C49 hafnium disilicide (Cmcm, no. 63)
functional: DFT-PBE
unit cell volume: 196.7 Å³
number of atoms in the cell: 12